When the (101) surface of UPd2Ge2 [I4/mmm] (ending in half a plane of U over Pd) is calculated with DFT (r2SCAN), the scalar surface stress ½ Tr f (positive if tensile) is 0.6 N/m.